Computed values

CuRb2Cl5 (space group I4mm, no. 107) by r2SCAN+rVV10 -> unit-cell volume (Z = 2) 448.8 Å³
PdSmKO3 (space group C2/m, no. 12) by r2SCAN -> unit-cell volume (24 atoms) 366.5 Å³
Bi2OS2 (space group Cmc21) by mBEEF -> unit cell volume 463.4 Å³, number of atoms in the cell 20
Sn2Pb2Cu4Li7Na (space group P-42m, no. 111) by r2SCAN -> unit-cell volume 262.6 Å³, number of atoms in the cell 16
CuAg3 (space group P-6m2, no. 187) by PBEsol -> unit cell volume (Z = 1) 61.87 Å³
Al2GaIn2As5 (space group R3m, no. 160) by r2SCAN+D3(BJ)-ATM -> cell volume (hexagonal axes, 30 atoms) 742.2 Å³
PbFCl-type praseodymium oxychloride (space group P4/nmm, no. 129) by r2SCAN+rVV10 -> unit-cell volume 113.0 Å³, number of atoms in the cell 6
HgMgTe2 (space group C2/c, no. 15) by r2SCAN+rVV10 -> cell volume (16 atoms) 504.3 Å³
CdAg2SiSe2Te2 (space group C2, no. 5) by r2SCAN -> conventional cell volume (Z = 2) 455.4 Å³
NbP (niobium phosphide) (space group I4_1md, no. 109) by LDA -> cell volume V 122.2 Å³, number of formula units Z 4
NbPbS3 (space group Pma2, no. 28) by r2SCAN -> volume of the unit cell (20 atoms) 470.6 Å³
Y2CaF8 (space group C2/m, no. 12) by r2SCAN -> unit cell volume 341.1 Å³, number of formula units Z 2, volume per atom 15.51 Å³
zircon-type scandium phosphate by PBE -> unit cell volume 259.2 Å³, number of formula units Z 4
Sc4PtSi4 (space group C2/m) by r2SCAN -> cell volume V 636.8 Å³, number of formula units Z 4
Hf3CN2 (space group P2_1/m, no. 11) by r2SCAN -> volume of the conventional unit cell 141.8 Å³, number of formula units Z 2
LaPtSn2 (space group Immm) by r2SCAN -> volume of the conventional unit cell (32 atoms) 798.1 Å³